DFT results

crystal	symmetry	theory	result
Cs2CrBrCl5	Fmm2	r²SCAN+U+rVV10	site-resolved magnetic moment (Cr) 2.44 μB; site-resolved magnetic moment (Br) -0.23 μB
orthorhombic NiPd3	Pmm2	DFT-r2SCAN	site-resolved magnetic moment (Ni) 1.18 μB
FeGa4Al	I4/mcm	DFT-r2SCAN	site-resolved magnetic moment (Fe) 1.74 μB
monoclinic K2NpO4Sr	P2/m	r²SCAN+U	site-resolved magnetic moment (Np) 2.59 μB
Tl2HgUCl6	P1	r²SCAN+U	site-resolved magnetic moment (U) 1.87 μB
orthorhombic Co8EuP5	Pmmn	DFT-r2SCAN	site-resolved magnetic moment (Eu) 6.68 μB
tetragonal BiCrIrO6	P4_2nm	r²SCAN+U	site-resolved magnetic moment (Cr) 2.36 μB; site-resolved magnetic moment (Ir) -0.43 μB
tetragonal MnNbPd2	P4/mmm	DFT-r2SCAN	site-resolved magnetic moment (Nb) -1.09 μB; site-resolved magnetic moment (Mn) 3.48 μB; site-resolved magnetic moment (Pd) -0.06 μB